Simulation summary

* C₂₀H₁₆Br₂ (P1̄, No. 2), (001)-plane biaxial strain: +1.6%: r2SCAN+D3(BJ) calculated bandgap 3.30 eV
* HfPtNiSi2 (I-4m2): rVV10 calculated bandgap 0.00 eV
* O₆PbSc₂Ti (R3, No. 146): DD-r2SCANH+SOC calculated bandgap 4.08 eV
* InGeBi (Cm): AM05 calculated bandgap 0.00 eV
* Br₃OTa (P2₁/m, No. 11): r2SCAN calculated bandgap 2.67 eV
* cryolite-type F₆InNa₃: DD-r2SCANH with spin-orbit coupling calculated bandgap 11.61 eV
* Au₂Ba₆InPt (R3, No. 146): r2SCAN calculated bandgap 0.00 eV
* GeO₆SiSr₂ (P4/mmm, No. 123), 1/1 SL: HSE06 calculated bandgap 2.96 eV
* Sb₂Sc₃Se (Immm, No. 71), -3.6% axial strain in the [100] direction: HSE06 calculated bandgap 0.00 eV
* Ce₂HfN₄Pa (P2/m, No. 10): HSE06 calculated bandgap 0.00 eV
* C₁₉H₁₄Cl₂O₃ (P2₁, No. 4): HSE06 calculated bandgap 4.39 eV
* CuHfTiZn (F4̄3m, No. 216): r2SCAN calculated bandgap 0.00 eV